Compound; Symmetry; Functional; Mass density [g/cm^3]; Atomization energy per atom [eV per atom]
trigonal Zr2CO2; P-3m1; r2SCAN+rVV10; 6.30; 7.63